Calculated properties

Task: estimate the r2SCAN+rVV10 result for 3R-molybdenum(IV) selenide in R3m, no. 160.
Answer: Mo c-axis RMS displacement at 298 K 0.080 Å, Mo RMS displacement ⊥ c at 298 K 0.064 Å, Se c-axis RMS displacement at 298 K 0.083 Å and Se RMS displacement ⊥ c at 298 K 0.075 Å